First-principles data

- orthorhombic magnesium germanium nitride: an independent-particle absorption spectrum (r2SCAN, shifted to HSE06's gap) calculated absorption onset relative to the band gap 0.07 eV, birefringence at 589 nm 0.026, refractive index at 589 nm 2.14